Computed values

formula  symmetry  system  theory  result
CaMgSi₂O₆  C2/c  P_Si defect, at the chemical potential limit most favorable to the defect  r2SCAN with HSE06 band edges  ΔHf (EF = E_VBM + Eg/2) 0.28 eV
Rb₃Pu₂Br₈  C2/m  -  r2SCAN+U  transport spin polarization Pt 100 %